Computed values

Fm-3m GeTe(100) on Fm-3m BaO(100) by r2SCAN+rVV10 => interfacial work of separation 0.705 J/m2, shortest distance across the interface 1.80 Å, interface dipole (ID) 2.31 eV